Task: estimate the DFT (r2SCAN) result for Sc3LaSe6 (P21/m, monoclinic).
Answer: m_e* along b 0.48 m0, m_e* along [101] 1.1 m0 and m_e* along [10−1] 1.9 m0

Task: estimate the PET-MAD-S 1.6 (machine-learned potential) result for Sn2GeSi5 (Pm).
Answer: minimum optical phonon frequency ω_min at the Γ point (imaginary modes negative) 57.98 cm-1

Task: estimate the DFT (PBEsol) result for AlIn2P2As (P3m1, trigonal).
Answer: V/N 24.5 A^3/atom

Task: estimate the r2SCAN+rVV10 result for Mg3(AsO4)2·8H2O (C2/m).
Answer: electron effective mass at 16° from the normal to the ab plane 0.47 m0, electron effective mass at 16° from the a axis 0.50 m0 and m_e* along b 0.51 m0

Q: What does r2SCAN with HSE06's shift give for amorphous Ge36Hf27Ta26Si11 oxide (remark: a learned potential made the glass)?
A: The calculated optical band gap (Tauc) is 5.212 eV and the refractive index n at λ = 633 nm is 1.864.

Task: estimate the r2SCAN with spin–orbit coupling result for In2CuRh4Mn (P4/mmm, tetragonal).
Answer: orbital magnetic moment of rhodium with spins along the b axis -0.007 μB and Rh orbital moment for magnetization along the c axis -0.005 μB

Task: estimate the r2SCAN+rVV10 with HSE06 band edges result for a Li(i) center in α-MoO3 (Pnma, orthorhombic) (remark: further charges may be stable).
Answer: unpaired electron count at charge +1 0.00 and unpaired electron count at charge 0 1

Q: What does DFT (r2SCAN) give for Ni6V (R-3m, rhombohedral) (remark: elastically unstable)?
A: The calculated density is 8.90 g/cc.

Task: estimate the DFT (r2SCAN) result for TiSc4S8 (R-3m, rhombohedral).
Answer: degree of cancellation of the positive thermal expansivity contribution by negative-γ phonon modes at T = 300 K (r2SCAN meta-GGA) 0.00 % and fully quasi-harmonic mean linear thermal expansivity at T = 300 K computed with r2SCAN 22.8 ppm/°C

Q: What does Boltzmann equation in r2SCAN+U give for Tl2Mo4O13 (R3) (temperature: 300)?
A: The average κ_lat (r2SCAN+U, 300 K) is 0.68 W/mK, the lattice thermal conductivity along the least conductive direction at 300 K (BTE, r2SCAN+U) is 0.34 W/mK, the κ_L,max/κ_L,min at 300 K from the r²SCAN+U phonon BTE is 2.53, the mean relative phonon linewidth at 300 K (BTE, r2SCAN+U) is 4.40 % and the off-diagonal share of the phonon thermal conductivity at 300 K in an r2SCAN+U BTE calculation is 50.00 %.

Q: What does DFT (r2SCAN) give for LiGaAs2O7 (C2)?
A: The valence-band separation E_v1 − E_v2 is 0.17 eV.

Q: What does r2SCAN+rVV10 give for amorphous Ge6Te59Se35 (at.%) (remark: a learned potential made the glass; its conductivities tend to be high)?
A: The κ_min (Cahill-Pohl, 300 K) is 0.23 W/mK, the high-temperature k_min from the Cahill model is 0.23 W/mK, the longitudinal wave velocity is 2.11 km/s and the shear wave speed is 1.11 km/s.